Calculated properties

| crystal | functional | interface energy E_int [J m-2] |
|---|---|---|
| scandium diboride deposited on AlGaAs2(001) | r²SCAN | 0.65 |
| LaCu2 on Ge(001) | r²SCAN | -0.92 |
| TaNi3 deposited on gallium nitride (000-1) | r²SCAN | 2.57 |
| nickel monophosphide deposited on InGaAs2(001) | r²SCAN | 1.08 |
| VPd3 deposited on aluminum antimonide (110) | r²SCAN | -0.62 |
| dinickel boride deposited on zinc oxide (10-10) | r²SCAN | 1.41 |
| InBi on AlGaN2(10-10) | r²SCAN | 1.70 |
| Rh3Se8 deposited on c-BN(001) | r²SCAN | 4.76 |